ordered Sr₀.₅Ca₀.₅RuO₃ in Amm2, orthorhombic; PBEsol; unit cell volume: 226.7 Å³; number of atoms in the cell: 20; volume per atom: 11.34 Å³
SrAlGe in P-6m2; PBE; unit cell volume: 77.82 Å³; number of formula units Z: 1